First-principles data

a-Ge$_{0.9}$Ta$_{0.1}$O$_{2.05}$/4H-SiC
functional: r²SCAN with hybrid band edges
remark: a learned potential made the glass
hole injection barrier: 3.223 eV

a-Al$_{0.7}$Mg$_{0.3}$O$_{1.35}$/GaN
functional: r²SCAN with hybrid band edges
remark: a learned potential made the glass
hole injection barrier: 1.82 eV

a-ZrO$_{2}$ with a Re$_{3}$Sc overlayer
functional: r²SCAN with HSE06 band edges
remark: a learned potential made the glass; doubtful
E$_{F}$ − E$_{v}$ at the interface: 4.129 eV

orthorhombic Ni$_{3}$B(010) contact on rhombohedral Ge$_{4}$As$_{2}$Te$_{7}$(0001)
functional: r²SCAN+rVV10 with HSE06 band edges
remark: this method failed a lab check: a barrier's change between two metals on one substrate
E$_{F}$ − E$_{v}$ at the interface: -0.08 eV

crystalline Zr3Cd on amorphous Al2O3
functional: r²SCAN with HSE06 band edges
remark: a learned potential made the glass; doubtful
E$_{F}$ − E$_{v}$ at the interface: 4.693 eV

a-Ho$_{0.6}$Al$_{0.4}$O$_{1.5}$/GaN
functional: r²SCAN with hybrid band edges
remark: a learned potential made the glass; 4f levels left out
hole injection barrier: 1.167 eV

a-HfO$_{2}$ with a Cr$_{3}$Hf overlayer
functional: r²SCAN with HSE06 band edges
remark: a learned potential made the glass; doubtful
E$_{F}$ − E$_{v}$ at the interface: 4.15 eV

a-Al$_{2}$O$_{3}$ with a crystalline CrRu overlayer, with 7 interfacial O atoms per nm²
functional: r²SCAN with HSE06 band edges
remark: a learned potential made the glass; doubtful
E$_{F}$ − E$_{v}$ at the interface: 3.241 eV